Within HSE, cubic GaPtNb6 (Pm-3) is found to have a cell volume V of 136.6 Å³, a number of atoms in the cell of 8 and a volume per atom of 17.07 Å³. Within GGA-PBEsol, BaLu2O2 (I4/mmm) is found to have a cell volume V (Z = 2) of 262.2 Å³. tetragonal IrHf3 (I-42m) was studied in r²SCAN, where its cell volume V (Z = 8) equals 642.9 Å³ and its volume per atom equals 20.09 Å³. tetragonal Al3Pd2Ti (P4/mmm) was studied in r²SCAN, where its cell volume V (Z = 1) equals 89.16 Å³. K3FeO4 (Pnma) was studied in r²SCAN+U, where its cell volume V (32 atoms) equals 554.9 Å³. tetragonal NiRuSc2 (P4/mmm) was studied in AM05, where its cell volume V equals 62.39 Å³, its number of formula units Z equals 1 and its volume per atom equals 15.60 Å³. tetragonal AlNiCo2 (P4/mmm) was studied in GGA-PBEsol, where its cell volume V (4 atoms) equals 43.80 Å³. tetragonal Sr3RbAsSe2 (P4/mmm) was studied in PET-OMat-S (machine-learned potential), where its cell volume V equals 263.7 Å³, its number of atoms in the cell equals 7 and its volume per atom equals 37.67 Å³.